Compound & Space group & Method & Conventional cell volume [Å³] & Number of formula units Z & Volume per atom [Å³] \\
\hline
Pt$_3$S$_2$Se$_4$ & P3m1 & r2SCAN+rVV10 & 182.8 & 1 & 20.31 \\